Computed values

crystal & symmetry & system & theory & remark & result \\
\hline
V2HfTa2C5 & R3m & - & HSE06 & - & electronic DOS in a window of about ±0.4 eV centered on the Fermi energy 0.269 states/eV per atom \\
Ti4RuIr7Al4 & Amm2 & middle pair & r2SCAN & - & electronic DOS in a window of about ±0.4 eV centered on the Fermi energy 0.275 states/eV per atom; pair binding energy (negative = bound) -0.022 eV \\
W2RhCo & I4/mmm & V substituting for W, 1 in 16 & PBEsol & - & electronic DOS in a window of about ±0.4 eV centered on the Fermi energy 0.632 states/eV per atom \\
PtPdV$_{6}$Si$_{4}$ & Pm, no. 6 & in the unit cell of PtPdNi$_{6}$Si$_{4}$ & r2SCAN & - & electronic DOS in a window of about ±0.4 eV centered on the Fermi energy 0.568 states/eV per atom \\
AuAgSn$_{4}$ & C2/m, no. 12 & - & PBEsol & - & electronic DOS in a window of about ±0.4 eV centered on the Fermi energy 0.436 states/eV per atom \\
AgAuSn & F-43m, no. 216 & neutral Sn$_\text{Ag}$ center, 24 atoms/cell & HSE06 & - & electronic DOS in a window of about ±0.4 eV centered on the Fermi energy 0.323 states/eV per atom \\
Sr2RuGaN & P4/mmm & - & HSE06 & - & electronic DOS in a window of about ±0.4 eV centered on the Fermi energy 0.398 states/eV per atom \\
Zr4C2SbAs & P-6m2 & neutral Zr vacancy (site 2 of 2), 32-atom cell & PBEsol & - & electronic DOS in a window of about ±0.4 eV centered on the Fermi energy 0.435 states/eV per atom \\
CV$_{2}$ & P-3m1, no. 164 & - & LDA & - & electronic DOS in a window of about ±0.4 eV centered on the Fermi energy 0.649 states/eV per atom \\
TaMoS$_{3}$Te & Imm2, no. 44 & neutral Mo$_\text{Te}$ center, 24 atoms/cell & optB88-vdW & doubtful: the cell, or its vacuum, may be too small for this result & electronic DOS in a window of about ±0.4 eV centered on the Fermi energy 0.313 states/eV per atom \\
Hf$_{4}$TaW$_{3}$Si$_{4}$ & I-42m, no. 121 & - & PBEsol & - & electronic DOS in a window of about ±0.4 eV centered on the Fermi energy 0.487 states/eV per atom \\
Mg$_{2}$ScWO$_{6}$ & R3, no. 146 & R3 site ordering, fraction of unlike pairs = 100% & PBEsol & - & electronic DOS in a window of about ±0.4 eV centered on the Fermi energy 0.541 states/eV per atom \\
Mg$_{2}$RuIrZn$_{2}$ & Pm, no. 6 & - & PBEsol & - & electronic DOS in a window of about ±0.4 eV centered on the Fermi energy 0.569 states/eV per atom; degree of spin polarisation around E$_{F}$ -8.84 %; max. atomic spin moment m$_{s}$ 0.400 Bohr magnetons \\
YZrSb & P4/nmm & - & vdW-DF-C09 & - & electronic DOS in a window of about ±0.4 eV centered on the Fermi energy 0.845 states/eV per atom \\
ScZrAg$_{4}$ & P4/mmm, no. 123 & - & r2SCAN & - & electronic DOS in a window of about ±0.4 eV centered on the Fermi energy 0.466 states/eV per atom; ω$_{max}$(Γ) of the simulation cell 229.2 1/cm \\
ZrMoCN & P3, no. 143 & Nb$_\text{Zr}$ center (3-fold site), substitution level 1/9 & PBEsol & - & electronic DOS in a window of about ±0.4 eV centered on the Fermi energy 0.429 states/eV per atom \\